Computed values

silver bismuth sulfide (Ag5BiS6) in C2/m; r2SCAN; reflection dip wavelength λ_dip: 490 nm; reflectance at the local minimum of the reflection spectrum: 25 %
lithium palladium chromium oxide (LiPdCrO4) in Imma; r²SCAN+U; mean atomic volume: 10.5 A^3/atom
lithium iron nitride (Li3FeN2) in Ibam, Fe–Li antisite pair, charge: 0; r2SCAN; ΔE for site exchange of a nearby atom pair: 1.15 eV
C7H18N2 in Cmc21; r²SCAN+rVV10; Bader partial charge averaged over C sites: 0.13 e; Bader partial charge averaged over H sites: 0.08 e; Bader partial charge averaged over N sites: -1.16 e
C10H12Cl4CoN2 in P-1; r²SCAN+rVV10; magnetization M: 0.10 μB per atom
intermetallic KMgBi in P4/nmm; HSE06 + spin-orbit coupling; ratio of electrical conductivity to relaxation time at 600 K without doping: 0.043 ×10¹⁸ per Ω m s; ratio of electrical conductivity to relaxation time at 900 K without doping: 0.30 ×10¹⁸ per Ω m s
Gd4O7S3Si2 in I4_1/amd; r²SCAN shifted to the HSE06 gap; threshold energy for direct absorption of 1 per micrometer: 3.59 eV; calculated excess of the optical onset over the energy gap: 0.21 eV; threshold energy for direct absorption of 10 per micrometer: 4.49 eV; direct optical absorption coefficient α at λ = 589 nm: 0.00 per μm; limiting efficiency of a 0.5-micrometre-thick solar cell based on the direct absorption spectrum: 0.9 %
RbNaSb2O4 in C2; HSE06; calculated band-gap energy: 3.28 eV